Computed values

| formula | space group | functional | result |
|---|---|---|---|
| Ti4AlSiN2 | P-6m2 | r2SCAN | unit-cell volume 101.2 Å³; number of formula units Z 1 |
| SnGeTeSe | R3m | r²SCAN+rVV10 | volume of the unit cell (hexagonal axes) 330.8 Å³; number of formula units Z 3 |